First-principles data

In experiments on PtCu (Fm-3m), the Sommerfeld coefficient is 1.65 mJ/(mol K²) (disordered). In experiments on PtCu (hongshiite, R-3m), the density is 15.75 g/cm³. When L11 PtCu [R-3m] is calculated with r²SCAN, the energy above the convex hull is 0.0 meV atom⁻¹, the cohesive energy is 4.97 eV/atom, the DOS at the Fermi level is 0.38 per eV per atom, the band value of the electronic specific heat coefficient is 1.78 mJ/(mol K²), the density is 15.77 g/cm3 and the formation energy per atom including spin-orbit coupling is -0.176 eV/atom.